Calculated properties

We ran DFT (r2SCAN) on Mg5Ir6Sn intermetallic (space group Cmmm, No. 65) and found that its λ at the reflectance dip is 670 nm and its R_min at the reflectivity dip is 45 %.